1. La2Ga3Al3 (Pm): r2SCAN meta-GGA energy above the convex hull 47 meV/atom, E_coh 3.97 eV/atom, density of states at the Fermi level 0.30 per eV per atom, bare electronic specific heat coefficient γ 5.60 mJ/(mol K²), density ρ 5.36 g/cm^3
2. Y4In5 (P63/mcm): r2SCAN meta-GGA energy above the convex hull 87 meV/atom, E_coh 3.70 eV/atom, density of states at the Fermi level 0.66 per eV per atom, bare electronic specific heat coefficient γ 14.04 mJ/(mol K²), density ρ 6.45 g/cm^3
3. CaMgAu (I4/mmm): r2SCAN meta-GGA energy above the convex hull 37 meV/atom, E_coh 3.05 eV/atom, density of states at the Fermi level 0.49 per eV per atom, bare electronic specific heat coefficient γ 3.45 mJ/(mol K²), density ρ 6.06 g/cm^3, heat of formation with spin-orbit effects included -0.662 eV/atom
4. SrMg6Zn3 (P21/m): r2SCAN meta-GGA energy above the convex hull 32 meV/atom, E_coh 1.74 eV/atom, density of states at the Fermi level 0.39 per eV per atom, bare electronic specific heat coefficient γ 9.2 mJ/(mol K²), density ρ 3.21 g/cm^3